1. La3Zn2N3P2 (space group #139): MACE-MPA-0 (machine-learned potential) V/N 17.2 Å3/atom
2. B3PAsSb (space group #156): r²SCAN E_f 0.03 eV atom⁻¹
3. NbVAs2 (space group #62): r²SCAN ρλ figure of merit along the worst transport axis 238 ×10⁻¹⁶ Ω m²
4. Mg3Rh3Ga (space group #65): r²SCAN stiffness coefficient c11 178 GPa, stiffness coefficient c12 76.0 GPa, stiffness coefficient c13 76.4 GPa, stiffness coefficient c22 175 GPa, stiffness coefficient c23 50.3 GPa, stiffness coefficient c33 199 GPa
5. Nd4Cu2O7 (101) surface (space group #12): r²SCAN (remark: 4f levels left out) E_vac − E_VBM 4.61 eV
6. BiMgSc2O6 (space group #146): r²SCAN V/N 12.3 Å3/atom
7. Sc8IrSn2 (space group C2/m): r²SCAN DOS at the Fermi level (SOC included) 0.71 per eV per atom
8. Ti3Fe2In (space group #123): r²SCAN absorptive part of the interband relative permittivity at 0.5 eV 47, absorptive part of the interband relative permittivity at 0.75 eV 30, absorptive part of the interband relative permittivity at 1 eV 25, absorptive part of the interband relative permittivity at 1.25 eV 24, absorptive part of the interband relative permittivity at 1.5 eV 28, absorptive part of the interband relative permittivity at 2 eV 23
9. MgCdPbHgSe4 (space group #82), at 3 GPa: HSE V/N 29.1 Å3/atom
10. Sr3Ga2 (space group #15): r²SCAN electric field gradient Vzz at Ga -4.63 ×10²¹ V/m², ηQ(Ga) 0.57, Ga NQCC (absolute value) 19.1 MHz, max. NQR freq. (Ga) 10.1 MHz
11. NaAs (space group #19): r2SCAN shifted to the HSE06 gap calculated absorption onset energy minus bandgap 0.09 eV, energy at which direct absorption first reaches 10 per micrometre 1.93 eV, absorption coefficient at 589 nm from direct transitions 16 per μm, theoretical maximum power conversion efficiency of a 0.5 μm thick solar cell from direct absorption 29.5 %
12. Li4Ho3SbSe8 (space group #166): HSE (remark: 4f levels left out) calculated bandgap energy 2.14 eV
13. RbTlMgF4 (space group #107): r²SCAN (remark: without LO-TO splitting) highest-frequency Γ mode without LO–TO splitting 443 cm^-1
14. P4/mmm TiAl(001) on Ia-3 Lu2O3(100): r2SCAN+rVV10 shortest distance across the interface 1.96 angstrom, interfacial dipole 0.41 eV
15. Mo4C3 (space group #166): SOGGA calculated bandgap energy 0.00 eV
16. cubic pyrochlore Ca2Nb2O7, barium incorporated on the niobium sublattice, 1/8 substitution: GGA-PBEsol net spin magnetic moment per cell 3 μB, highest spin magnetic moment among all atomic sites 0.437 μB
17. Rb2NaAlP2 (space group Ibam): r2SCAN+rVV10 hole effective mass along c 1.0 mₑ, hole mass along the a-axis 2.4 mₑ
18. ZnAl2Se4 (space group I-4), at 300 K: r²SCAN 3rd-order/2nd-order force ratio in percent for thermal displacements with classical statistics 17, percentage contribution of four-phonon processes to the scattering of heat-carrying phonons 7, percentage contribution of tunneling to thermal conductivity 1
19. Sr(111)/CaF2(110) interface: r2SCAN+rVV10 with HSE06 band edges barrier height ΦBn 1.91 eV
20. NaBaLaBr6 (space group #163): r2SCAN+rVV10 calculated bandgap energy 4.47 eV
21. C6H8CoO4 (space group #13): r2SCAN+rVV10 stiffness coefficient c46 8.0 GPa
22. PtAl3 (space group Cmcm): GGA-PBEsol minimum optical phonon frequency ω_min at the Γ point (imaginary modes negative) 67.28 cm^-1
23. 3C-SiC (space group F-43m), Li on Si's site: DD-RSH-CAM (+1/0) thermodynamic transition level above the valence band edge 0.55 eV, (+1/0) thermodynamic transition level below the conduction band edge 1.90 eV, (0/−1) thermodynamic transition level above the valence band edge 1.48 eV, (0/−1) thermodynamic transition level below the conduction band edge 0.98 eV, (−1/−2) thermodynamic transition level above the valence band edge 1.94 eV, (−1/−2) thermodynamic transition level below the conduction band edge 0.51 eV
24. elpasolite Cs2KInF6 (space group #225): HSE calculated Eg (direct) 8.04 eV, calculated fundamental gap including spin–orbit effects 7.81 eV
25. MgCd2S3 (space group Cmc21), at 300 K: r²SCAN wavenumber below which vibrational modes carry 50% of the heat current 33 cm^-1, wavenumber below which vibrational modes carry 90% of the heat current 62 cm^-1
26. Zn2NBr (space group #33): r²SCAN powder SHG coefficient 1.80 pm/V, maximum second-order NLO coefficient d for co-polarized fundamental and SH waves 3.58 pm/V, Miller's delta 0.032 pm/V
27. PuICl6 (space group #12): r2SCAN+rVV10 formation energy relative to the convex hull 173 meV/atom, cohesive energy 2.92 eV atom⁻¹, D_calc 3.39 g/cc, formation energy E_f calculated with spin–orbit coupling (SOC) -1.330 eV atom⁻¹
28. Cu2MgSiSeS3 (space group #8), aluminum incorporated on the magnesium sublattice, at the defect's most favorable μ limit: r2SCAN with HSE06 band edges defect formation energy at the valence band maximum (q = +1) -0.06 eV, defect formation energy at the valence band maximum (q = 0) 2.16 eV, defect formation energy at the valence band maximum (q = -1) 4.60 eV
29. MnRhAl2 (space group #123): r²SCAN 3d-projected local density of states at the Fermi level per eV per manganese atom 0.60, 4d-projected local density of states at the Fermi level per eV per rhodium atom 0.22, 3p-projected local density of states at the Fermi level per eV per aluminum atom 0.17
30. K6MnSe4 (space group #186): r2SCAN+rVV10 average QTAIM atomic volume of K 22.9 Å^3, average QTAIM atomic volume of Mn 15.2 Å^3, average QTAIM atomic volume of Se 46.8 Å^3
31. CeAsS (space group #62): r²SCAN As 4p-band center vs. EF (occupied states) -3.12 eV, per-atom electron population of the occupied S(3p) states 4.6, S 3p-band center vs. EF (occupied states) -3.38 eV
32. NaNO3(11-20)/NaLuS2(10-14) heterojunction: r2SCAN+rVV10 with HSE06 band edges valence-band edge of the film above that of the substrate -3.00 eV, conduction-band edge of the film above that of the substrate -1.12 eV